Computed values

r2SCAN predicts that Ti2AuSi2 (P4/mbm) has an interband contribution to ε2 at 3 eV of 12 and an interband contribution to ε2 at 5 eV of 11.
r2SCAN gives rhombohedral Zr₃O₂ (R3̄c) an interband contribution to ε2 at 3 eV of 13 and an interband contribution to ε2 at 5 eV of 8.1.
r2SCAN predicts that tetragonal La₂Pt₃ZnGe₄ (P4̄m2) has an interband contribution to ε2 at 0.5 eV of 51, an interband contribution to ε2 at 0.75 eV of 29, an interband contribution to ε2 at 1 eV of 22, an interband contribution to ε2 at 1.25 eV of 18, an interband contribution to ε2 at 1.5 eV of 17 and an interband contribution to ε2 at 2 eV of 12.
r2SCAN gives orthorhombic Y₂Ir₃Ge₅ (Ibam) an interband contribution to ε2 at 0.5 eV of 60, an interband contribution to ε2 at 0.75 eV of 31, an interband contribution to ε2 at 1 eV of 20, an interband contribution to ε2 at 1.25 eV of 19, an interband contribution to ε2 at 1.5 eV of 20 and an interband contribution to ε2 at 2 eV of 13.
r2SCAN predicts that hexagonal ScIr₃B₃ (P6₃/m) has an interband contribution to ε2 at 3 eV of 18 and an interband contribution to ε2 at 5 eV of 9.4.
r2SCAN gives tetragonal YScMg₁₄ (P4/mmm) an interband contribution to ε2 at 3 eV of 8.8 and an interband contribution to ε2 at 5 eV of 1.4.
r2SCAN gives tetragonal Ta₄CuGe (I422) an interband contribution to ε2 at 3 eV of 18 and an interband contribution to ε2 at 5 eV of 9.8.
r2SCAN gives monoclinic V₄W₃Mo₄ (C2/m) an interband contribution to ε2 at 3 eV of 21 and an interband contribution to ε2 at 5 eV of 19.
r2SCAN+rVV10 predicts that LaSe2 (P4/nmm) has an interband contribution to ε2 at 0.5 eV of 1.1, an interband contribution to ε2 at 0.75 eV of 0.44, an interband contribution to ε2 at 1 eV of 0.50, an interband contribution to ε2 at 1.25 eV of 0.60, an interband contribution to ε2 at 1.5 eV of 0.72 and an interband contribution to ε2 at 2 eV of 1.1.
r2SCAN predicts that SrIr2Si2 (P4/nmm) has an interband contribution to ε2 at 0.5 eV of 53, an interband contribution to ε2 at 0.75 eV of 44, an interband contribution to ε2 at 1 eV of 41, an interband contribution to ε2 at 1.25 eV of 33, an interband contribution to ε2 at 1.5 eV of 21 and an interband contribution to ε2 at 2 eV of 12.
r2SCAN gives tetragonal ordered Hf₀.₇₅Zr₀.₂₅Ir₃ (P4/mmm) an interband contribution to ε2 at 3 eV of 24 and an interband contribution to ε2 at 5 eV of 16.
r2SCAN gives hexagonal CaAl₅ (P6/mmm) an interband contribution to ε2 at 0.5 eV of 103, an interband contribution to ε2 at 0.75 eV of 92, an interband contribution to ε2 at 1 eV of 44, an interband contribution to ε2 at 1.25 eV of 31, an interband contribution to ε2 at 1.5 eV of 32 and an interband contribution to ε2 at 2 eV of 25.
r2SCAN gives cubic FeH₃ (Pm3̄m) an interband contribution to ε2 at 3 eV of 12 and an interband contribution to ε2 at 5 eV of 8.4.
r2SCAN predicts that trigonal Sr₃Pd₂Pt₂Ga₄ (P3̄m1) has an interband contribution to ε2 at 0.5 eV of 65, an interband contribution to ε2 at 0.75 eV of 18, an interband contribution to ε2 at 1 eV of 8.4, an interband contribution to ε2 at 1.25 eV of 11, an interband contribution to ε2 at 1.5 eV of 15 and an interband contribution to ε2 at 2 eV of 17.
r2SCAN predicts that tetragonal Ti₂RuCu (P4/mmm) has an interband contribution to ε2 at 0.5 eV of 38, an interband contribution to ε2 at 0.75 eV of 33, an interband contribution to ε2 at 1 eV of 27, an interband contribution to ε2 at 1.25 eV of 27, an interband contribution to ε2 at 1.5 eV of 24 and an interband contribution to ε2 at 2 eV of 20.
r2SCAN predicts that Ca2Ir2InSn3 (Cm) has an interband contribution to ε2 at 3 eV of 12 and an interband contribution to ε2 at 5 eV of 8.2.